Computed values

Fe3Ge (Fm-3m) (+2% biaxial strain in the (110) plane) was studied in r²SCAN, where its lowest Γ-point phonon frequency excluding acoustic modes (imaginary reported as negative) equals 169.6 cm⁻¹.